First-principles data

SnCrRbS4 (Pm) by r2SCAN+rVV10 => absolute local spin moment on Cr including SOC 2.76 μ_B